Calculations on HfP2 in P4/nmm with DFT-r2SCAN yield a states at the Fermi level of 0.33 per eV per atom.